Calculated properties

TiNb₃Ga₂C₂ (space group P3m1, No. 156) / DFT-r2SCAN / phonon energy at which the cumulative resistivity at 77 K reaches 50% of its total: 15 meV
La3SnO (space group Pm-3m) / PBEsol with spin–orbit coupling / phonon energy at which the cumulative resistivity at 77 K reaches 50% of its total: 10 meV
Ru₄Al₃B₂ (space group P4/mmm, No. 123) / DFT-r2SCAN / phonon energy at which the cumulative resistivity at 77 K reaches 50% of its total: 18 meV
CaYPt₂ (space group P4/mmm, No. 123) / DFT-r2SCAN / phonon energy at which the cumulative resistivity at 77 K reaches 50% of its total: 7.5 meV
cubic Laves phase LuIr₂ / PBEsol with spin–orbit coupling / phonon energy at which the cumulative resistivity at 77 K reaches 50% of its total: 11 meV
Ti8CuAg3 (space group P4/mmm) / DFT-r2SCAN / phonon energy at which the cumulative resistivity at 77 K reaches 50% of its total: 12 meV
V₇Si (space group I4/mmm, No. 139) / DFT-r2SCAN / phonon energy at which the cumulative resistivity at 77 K reaches 50% of its total: 18 meV
Rb₂Hg₇ (space group P3̄m1, No. 164) / PBEsol with spin–orbit coupling / phonon energy at which the cumulative resistivity at 77 K reaches 50% of its total: 3.5 meV
Ca2IrAl3 (space group P63/mmc) / PBEsol with spin–orbit coupling / phonon energy at which the cumulative resistivity at 77 K reaches 50% of its total: 17 meV